First-principles data

| formula | space group | theory | valence-band separation Ev1 − Ev2 [eV] |
|---|---|---|---|
| orthorhombic PtK2TeS | #44 | r²SCAN+rVV10 | 0.24 |